With r²SCAN, we obtain for As6CaO24Ti4 (space group R-3) a calculated volume deformation potential of the minimum direct band gap of -3.35 eV and an inverse volume compressibility of 58.3 GPa.
With HSE, we obtain for AlB4N5 (space group Imm2) a calculated minimum direct band gap of 4.734 eV.
Calculations on the Mössbauer hyperfine parameters of 119Sn in Ba8BiSn2 (space group C2/m) with r²SCAN yield a Sn Mössbauer shift δ (w.r.t. CaSnO3 or SnO2) of 1.93 mm/s.
Calculations on Ni2Si3 (space group P63/mmc) with r²SCAN yield a degree of current spin polarization (negative when minority-spin dominated) of 0.00 %, an ωp,min over all directions of 5.09 eV, a largest principal value of the plasma frequency tensor of 6.92 eV, a ρ × λ of 10.7 10⁻¹⁶ Ω m², a best-axis ρλ product of 9.2 10⁻¹⁶ Ω m² and a product of bulk resistivity and mean free path along the least favourable axis of 16.0 10⁻¹⁶ Ω m².
Calculations on HfZrON2 (space group I4mm) with r²SCAN yield a ΔE(VB1–VB2) of 1.33 eV.
With r2SCAN+rVV10, we obtain for InRbTe2 (space group I4/mcm) a magnetic moment of 0.00 μB per atom.
With r2SCAN + spin-orbit coupling, we obtain for Ba2F2SnTe2 (space group P-4m2) a valence-band spin splitting Δv of 260 meV, a conduction-band spin splitting Δc of 0.00 meV and a spin-splitting coefficient α for conduction electrons of 0.08 eV Å.
Calculations on AgBO2 (silver metaborate) (space group I-42d) with r²SCAN yield an Ag phonon band center of 111 cm^-1, a B phonon band center of 714 cm^-1 and an O phonon band center of 510 cm^-1.